{"compound": "orthorhombic Co3 Nb2 Ru3", "space_group": "Pmmm", "method": "r2SCAN meta-GGA", "E_f [eV per atom]": -0.10}
{"compound": "orthorhombic Ta1 W5", "space_group": "Cmmm", "method": "r2SCAN meta-GGA", "E_f [eV per atom]": -0.07}